Task: estimate the r2SCAN+rVV10 result for a film of tetragonal BaSrTi2O6(100) [perovskite (110)] on cubic MgAl2O4(110).
Answer: work per unit area to separate the interface into two free surfaces 2.75 J/m², minimum distance across the interface d_min 1.82 Å and dipole potential step across the interface -0.448 eV

Task: estimate the r2SCAN+rVV10 result for a film of tetragonal MgSiAs2(001) on chalcopyrite MgGeAs2(001), coincidence cell 2.
Answer: reversible work per unit area to separate the interface into two free surfaces 2.26 J/m², closest atomic contact across the interface 2.35 Å and potential energy step across the interfacial dipole layer 0.44 eV

Q: What does r2SCAN+rVV10 give for a film of c-BN(110) on orthorhombic PbZrO3(100)?
A: The work per unit area to separate the interface into two free surfaces is 0.639 J/m², the minimum distance across the interface d_min is 1.42 Å and the dipole potential step across the interface is 0.630 eV.

Q: What does r2SCAN+rVV10 give for a film of rhombohedral Bi2Se3(0001) on orthorhombic InS(100)?
A: The work per unit area to separate the interface into two free surfaces is 0.126 J/m², the minimum distance across the interface d_min is 3.38 Å and the dipole potential step across the interface is 0.0367 eV.

Q: What does r2SCAN+rVV10 give for a film of rhombohedral Sb2Te3(0001) on tetragonal Ba4As2O(001)?
A: The work per unit area to separate the interface into two free surfaces is 0.46 J/m², the minimum distance across the interface d_min is 3.52 Å and the dipole potential step across the interface is 0.88 eV.

Q: What does r2SCAN+rVV10 give for a film of fcc Al(100) on cubic BaO(100) (remark: this method failed a lab check: work of separation)?
A: The work per unit area to separate the interface into two free surfaces is 0.988 J/m².

Task: estimate the r2SCAN+rVV10 result for a film of tetragonal Nb5Si3(100) on tetragonal Cu2ZnGeS4(001) (remark: this method failed a lab check: work of separation).
Answer: work per unit area to separate the interface into two free surfaces 2.85 J/m²

Task: estimate the r2SCAN+rVV10 result for a film of cubic ThN(111) on cubic PbSe(100) (remark: this method failed a lab check: work of separation).
Answer: work per unit area to separate the interface into two free surfaces 2.13 J/m²

Task: estimate the r2SCAN+rVV10 result for Pm-3m MgAg(110) on P63/mmc GaSe(0001) (remark: this method failed a lab check: work of separation).
Answer: work per unit area to separate the interface into two free surfaces 0.36 J/m²

Task: estimate the r2SCAN+rVV10 result for a film of orthorhombic LaOS(201) on stannite Cu2CdGeTe4(001).
Answer: work per unit area to separate the interface into two free surfaces 0.605 J/m², minimum distance across the interface d_min 1.90 Å and dipole potential step across the interface -0.521 eV

Task: estimate the r2SCAN+rVV10 result for a film of cubic HfN(100) on cubic Nb3Sn(100).
Answer: work per unit area to separate the interface into two free surfaces 2.89 J/m², minimum distance across the interface d_min 2.09 Å and ΔΦ (HfN relative to Nb3Sn) -1.48 eV

Task: estimate the r2SCAN+rVV10 result for a film of hexagonal Tb(0001) on cubic GeTe(111) (remark: this method failed a lab check: work of separation).
Answer: work per unit area to separate the interface into two free surfaces 2.49 J/m²

Task: estimate the r2SCAN+rVV10 result for a film of orthorhombic HfSi(001) on orthorhombic GeSe(100) (remark: this method failed a lab check: work of separation).
Answer: work per unit area to separate the interface into two free surfaces 1.48 J/m²

Task: estimate the r2SCAN+rVV10 result for a film of tetragonal TaAs(103) on hexagonal Mg(10-10).
Answer: work per unit area to separate the interface into two free surfaces 1.49 J/m², minimum distance across the interface d_min 2.51 Å and ΔΦ (TaAs relative to Mg) 1.24 eV

Task: estimate the r2SCAN+rVV10 result for C2/m Ga2O3(100) on C2/m Al2O3(100).
Answer: work per unit area to separate the interface into two free surfaces 1.72 J/m², minimum distance across the interface d_min 1.97 Å and dipole potential step across the interface -0.183 eV

Q: What does r2SCAN+rVV10 give for a film of tetragonal SnO2(100) on 2H-AgAlO2(11-20)?
A: The work per unit area to separate the interface into two free surfaces is 1.25 J/m², the minimum distance across the interface d_min is 1.80 Å and the dipole potential step across the interface is 1.33 eV.

Q: What does r2SCAN+rVV10 give for a film of hexagonal TaSi2(10-10) on L12 VRh3(110)?
A: The work per unit area to separate the interface into two free surfaces is 5.67 J/m², the minimum distance across the interface d_min is 2.39 Å and the ΔΦ (TaSi2 relative to VRh3) is -0.51 eV.

Task: estimate the r2SCAN+rVV10 result for a film of tetragonal SrCu2O2(100) on foordite SnNb2O6(100).
Answer: work per unit area to separate the interface into two free surfaces 0.87 J/m², minimum distance across the interface d_min 1.89 Å and dipole potential step across the interface -0.07 eV

Task: estimate the r2SCAN+rVV10 result for a film of tetragonal ZnGeP2(110) on zinc-blende ZnTe(110).
Answer: work per unit area to separate the interface into two free surfaces 0.59 J/m², minimum distance across the interface d_min 2.34 Å and dipole potential step across the interface 0.67 eV

Task: estimate the r2SCAN+rVV10 result for a film of cubic Y2Ti2O7(110) on orthorhombic Y3TaO7(100).
Answer: work per unit area to separate the interface into two free surfaces 2.76 J/m², minimum distance across the interface d_min 1.84 Å and dipole potential step across the interface 0.492 eV

Task: estimate the r2SCAN+rVV10 result for a film of rhombohedral CdCl2(0001) on rhombohedral MgCN2(01-12).
Answer: work per unit area to separate the interface into two free surfaces 0.270 J/m², minimum distance across the interface d_min 3.07 Å and dipole potential step across the interface -0.377 eV

Task: estimate the r2SCAN+rVV10 result for Sn(100) on LiNbO3(11−20) (lithium niobate structure) (remark: this method failed a lab check: a work of adhesion's change between two substrates).
Answer: reversible work per unit area to separate the interface into two free surfaces 0.370 J/m², min(W_sep, 2γ_metal) 0.369 J/m² and equilibrium contact angle 112 deg

Q: What does r2SCAN+rVV10 give for a film of tetragonal Sn(101) on B2 YAg(111), coincidence cell 3?
A: The work per unit area to separate the interface into two free surfaces is 2.23 J/m², the minimum distance across the interface d_min is 2.86 Å and the ΔΦ (Sn relative to YAg) is 1.42 eV.

Task: estimate the r2SCAN+rVV10 result for a film of fcc Cu(110) on orthorhombic Sr2PdO3(001) (remark: this method failed a lab check: work of separation).
Answer: work per unit area to separate the interface into two free surfaces 1.42 J/m²